Calculated properties

Zr3WOs3Si2 (P-62m, no. 189) | DFT-r2SCAN | cell volume: 150.5 Å³ | number of atoms in the cell: 9 | volume per atom: 16.72 Å³
Ba9Cd4Sb8Te (Imm2, no. 44) | r²SCAN+rVV10 | unit-cell volume (Z = 2): 1695 Å³
CoP3 (Im-3, no. 204) | B3LYP | volume of the unit cell (Z = 8): 473.3 Å³
CdZn4O5 (P3m1, no. 156) | DFT-r2SCAN | conventional cell volume: 967.2 Å³ | number of formula units Z: 8
SnTeSe (P3m1, no. 156) | rev-vdW-DF2 | cell volume: 341.0 Å³ | number of formula units Z: 4 | volume per atom: 28.42 Å³
Ti2ZrC3 (I4/mmm, no. 139) | PET-MAD-S 1.6 (machine-learned potential) | unit cell volume (Z = 2): 135.6 Å³ | volume per atom: 11.30 Å³
CsLaLuF7 (Amm2) | DFT-PBEsol | unit cell volume: 372.6 Å³ | number of formula units Z: 2 | volume per atom: 18.63 Å³
ZrTi3O8 (C222, no. 21) | DFT-PBEsol | conventional cell volume: 289.5 Å³ | number of formula units Z: 2 | volume per atom: 12.06 Å³
Ti4NbN4 (I4/m) | DFT-r2SCAN | unit cell volume (18 atoms): 191.7 Å³
HfTaC (P3m1, no. 156) | DFT-r2SCAN | unit cell volume: 44.73 Å³ | number of formula units Z: 1
monoclinic TbHO2 | DFT-r2SCAN | volume of the unit cell (Z = 2): 90.42 Å³ | volume per atom: 11.30 Å³
IrPtO4 (Pmmm) | MACE-MPA-0 (machine-learned potential) | unit cell volume: 134.4 Å³ | number of formula units Z: 2